DFT results

r2SCAN+SOC gives KLi2PaBr8 [C2/m] a r2SCAN gap with the coupling of 1.23 eV. r2SCAN+SOC predicts that SrMoO3(HAsO4)·H2O [C2/c] has a r2SCAN gap with the coupling of 3.70 eV. r2SCAN+SOC gives Cs2Rb3KBr6 [C2/m] a r2SCAN gap with the coupling of 4.80 eV. r2SCAN+SOC gives SrAg2TeSe [P3m1] a r2SCAN gap with the coupling of 0.65 eV. r2SCAN+SOC predicts that Li4ZnSe3 [Cc] has a r2SCAN gap with the coupling of 2.39 eV. r2SCAN+SOC gives KBH4 [P42/nmc] a r2SCAN gap with the coupling of 6.54 eV. r2SCAN+SOC predicts that FrLiCdSe2 [I-4m2] has a r2SCAN gap with the coupling of 1.96 eV. r2SCAN+SOC gives NaLi2TlBr6 [R3] a r2SCAN gap with the coupling of 1.85 eV.